First-principles data

## NiCoHfSi$_{3}$ (space group R3m, no. 160)
PET-OMAD-S (machine-learned potential) results
unit cell volume (hexagonal axes, Z = 3): 257.0 Å³

## W2TaC3 (space group P-6m2)
GGA-PBE results
unit cell volume (6 atoms): 65.21 Å³
volume per atom: 10.87 Å³

## HfLa$_{2}$MgO$_{6}$ (space group R$\bar{3}$, no. 148)
GGA-PBEsol results
unit cell volume (hexagonal axes, Z = 3): 384.6 Å³
volume per atom: 12.82 Å³

## Bi$_{2}$NaK (space group P2$_{1}$/c, no. 14)
r2SCAN+rVV10 results
unit cell volume: 562.9 Å³
number of formula units Z: 4
volume per atom: 35.18 Å³

## GaTlPAs (space group R3m, no. 160)
DFT-LDA results
unit cell volume (hexagonal axes): 296.3 Å³
number of atoms in the cell: 12

## GaIrTiSr (space group F$\bar{4}$3m, no. 216)
r²SCAN results
unit cell volume (Z = 4): 288.6 Å³

## WNbGe$_{2}$Si$_{2}$ (space group Amm2, no. 38)
GGA-PBE results
unit cell volume (Z = 2): 180.8 Å³

## AuMg (space group R-3m)
SevenNet-l3i5 (machine-learned potential) results
unit cell volume (hexagonal axes): 108.6 Å³
number of atoms in the cell: 6

## KFeOF2 (space group Imma)
r2SCAN+U results
unit cell volume (20 atoms): 256.6 Å³
volume per atom: 12.83 Å³

## ZrCuCsSe$_{3}$ (space group Cmcm, no. 63)
r2SCAN+rVV10 results
unit cell volume (Z = 4): 632.2 Å³

## Ga4SnSb2Se (space group I-42m)
HSE results
unit cell volume (16 atoms): 447.8 Å³

## VSnCdF$_{6}$ (space group P$\bar{3}$1c, no. 163)
r2SCAN+U results
unit cell volume: 275.9 Å³
number of atoms in the cell: 18